Computed values

r2SCAN run on Ba4Mn3ScO12 [No. 166], (01-12) surface plane, BaO termination above Ba finished: vertical relaxation of surface barium (negative towards the centre of the slab) = -0.20 angstrom, vertical relaxation of surface oxygen (negative towards the centre of the slab) = -0.17 angstrom
r2SCAN run on Sr2Zn3(PO4)2(TeO3)2 [No. 14] finished: principal component of the electric field gradient at the tellurium site = -48.4 ×10²¹ V/m², EFG asymmetry (Te) = 0.17